Computed values

YbAuSi [Imm2, No. 44] / r2SCAN meta-GGA / bulk modulus 95 GPa
PdZnF4 [I-4, No. 82], Br substitutional on F, 1 of 16 replaced / HSE06 hybrid DFT / computed widest gap near the Fermi level 3.562 eV / computed gap between filled and empty levels 3.562 eV
RbSrAlF6 [Imma, No. 74] / r2SCAN meta-GGA / field gradient Vzz (Rb) -4.55 ×10²¹ V/m² / field gradient's asymmetry (Rb) 0.83 / quadrupole coupling size (Rb) 14.7 MHz / highest NQR line (Rb) 8.14 MHz / field gradient Vzz (Sr) 8.04 ×10²¹ V/m² / field gradient's asymmetry (Sr) 0.67
V2CuGa [P4/mmm, No. 123] / r2SCAN meta-GGA (remark: The state that began with all its spins parallel has lost its moments, and lies 128 meV per spin above this order in r2SCAN, which is far less than parallel spins do in the model. So its spins don't follow the model, and none of these values can be relied on) / mean spins with what they induce (V) 1.58 μB
Ag2SnCdCl6 [R3] / DFT-LDA / lowest optical phonon at the zone centre (negative if imaginary) 36.75 cm⁻¹
Al3AsSe3 [Cm, No. 8] / r2SCAN+rVV10 and r2SCAN (remark: signs depend on the cell's orientation) / piezoelectric strain coefficient (d11) 1.8 pC/N / piezoelectric strain coefficient (d12) 0.5 pC/N / piezoelectric strain coefficient (d13) -0.5 pC/N / piezoelectric strain coefficient (d15) 4.0 pC/N / piezoelectric strain coefficient (d24) 1.7 pC/N / piezoelectric strain coefficient (d26) 3.9 pC/N
PtRhTe4 [P2/m] / r2SCAN+rVV10 / states at the Fermi level 0.26 per eV per atom
PtIrO4 [Cmmm] / r2SCAN meta-GGA / cohesive energy with spin-orbit coupling 4.61 eV/atom
YCu4In6 [I-42m, No. 121] / r2SCAN meta-GGA / formation energy -0.18 eV per atom
cesium metaphosphate [P2_1/c, No. 14] / r2SCAN meta-GGA / distance to the next valence band 0.00 eV
ZrTaC [C2/m] / r2SCAN meta-GGA / states at Fermi level with spin-orbit coupling 0.46 per eV per atom / cohesive energy with spin-orbit coupling 7.57 eV/atom
Zr3NbZn2 [Cmmm, No. 65] / r2SCAN meta-GGA / field gradient Vzz (Nb) 3.97 ×10²¹ V/m² / field gradient's asymmetry (Nb) 0.84 / quadrupole coupling size (Nb) 30.7 MHz / highest NQR line (Nb) 4.82 MHz
InGaS2 [I4/mcm, No. 140] / HSE06 with spin–orbit coupling / undoped conductivity over relaxation time (300 K) 1.4 ×10¹⁸ per Ω m s / undoped conductivity over relaxation time (600 K) 4.1 ×10¹⁸ per Ω m s / undoped conductivity over relaxation time (900 K) 7.8 ×10¹⁸ per Ω m s
Li4Ti7O16 [Pnnm] / r2SCAN+U / density 3.55 g/cm³ / energy above competing phases 17 meV/atom
BaAu2BAs [I4mm, No. 107] / PET-OMat-S (machine-learned potential) / elastic constant C44 7.48 GPa / Poisson's ratio (Hill average) 0.386 / longitudinal speed of sound in a polycrystal 2.901 km/s / transverse speed of sound in a polycrystal 1.252 km/s / elastic Debye temperature 145.7 K
C10H20O6 [P2_1, No. 4] / r2SCAN+rVV10 / computed least direct gap 5.94 eV
NpTa4O12 [I4/mmm] / r2SCAN meta-GGA / effective density of valence states at 300 K 2.2e+21 per cm³ / distance to the next valence band of its spin 0.00 eV / distance to the valence top of the other spin 0.67 eV
tin selenohypodiphosphate [P2_1/c, No. 14] / r2SCAN with spin–orbit coupling (remark: The undoped crystal's own electrons and holes change the coefficient by 10 μV/K or more up to 10¹⁸ per cm³ at 900 K, and the second set's often at heavier doping and lower temperature too. Those values hang on the gap, and on giving electrons and holes the same relaxation time. r2SCAN usually makes a gap too narrow. HSE06 gives these bands a gap of 1.67 eV) / undoped Seebeck coefficient with scattering by density of states (900 K) -703 μV/K
Pb3O4 [Pbam] / r2SCAN meta-GGA / lowest optical phonon at the zone centre (negative if imaginary) 31.55 cm⁻¹
Cmcm InVO4(010) on P42/mnm TiO2(110) / r2SCAN+rVV10 / work of separation 0.665 J/m² / shortest distance across 2.04 Å / interface dipole 0.191 eV
CaMgRh2Ge2 [P4mm, No. 99] / r2SCAN meta-GGA / permittivity at 633 nm (ε1) 3.1 / permittivity at 633 nm (ε2) 16
RbTaMoO6 [Imma, No. 74] / r2SCAN meta-GGA / mean Bader charge (Rb) 0.93 e / mean Bader charge (Ta) 3.06 e / mean Bader charge (Mo) 2.94 e / mean Bader charge (O) -1.15 e
cesium magnesium phosphate [Pnma, No. 62] / r2SCAN meta-GGA / field gradient Vzz (Cs) 2.46 ×10²¹ V/m² / field gradient's asymmetry (Cs) 0.26 / quadrupole coupling size (Cs) 0.204 MHz / highest NQR line (Cs) 0.044 MHz / field gradient Vzz (Mg) -0.41 ×10²¹ V/m² / field gradient's asymmetry (Mg) 0.63
Cd3SSe2 [P3m1, No. 156] / MACE-MPA-0 (machine-learned potential) / lowest optical phonon at the zone centre (negative if imaginary) 21.23 cm⁻¹
SrMgGa4 [P6/mmm, No. 191] / vdW-DF-cx / computed band gap 0.00 eV
scandium niobate [Pnc2, No. 30], Cl substitutional on O, Wyckoff 4c, x = 0.19, y = 0.21, z = 0.29, in the chemical potential limit that most favors the defect / r2SCAN with HSE06 band edges (remark: further charges may be stable) / formation energy with Fermi level at valence band top (charge 0) 2.29 eV
V5Mn4Pd [P4/mmm] / r2SCAN meta-GGA / interband ε2 (3 eV) 19 / interband ε2 (5 eV) 9.8
VMn2Al5 [I4/mmm, No. 139] / r2SCAN meta-GGA / shear modulus 95.4 GPa / Young's modulus 221 GPa / Poisson ratio 0.16 / density 4.37 g/cm³ / hydrostatic bulk modulus 109 GPa / universal anisotropy index 0.33
ZrCrAl5 [P4/mmm] / r2SCAN meta-GGA / electrons per atom (filled shells, Zr 4d) 3.4 / band centre from the Fermi level (filled shells, Zr 4d) -2.62 eV / electrons per atom (filled shells, Cr 3d) 5.4 / band centre from the Fermi level (filled shells, Cr 3d) -2.06 eV / electrons per atom (filled shells, Al 3p) 2.1 / band centre from the Fermi level (filled shells, Al 3p) -3.55 eV
RbCrTe2 [R3m, No. 160] / r2SCAN+rVV10 / formation energy -0.79 eV per atom
Pb3GaCl7 [C2/m, No. 12] / r2SCAN+rVV10 / computed band gap 3.30 eV
MgZn2Te3 [Cc, No. 9] / HSE06 hybrid DFT / net magnetic moment 0.00 μB per atom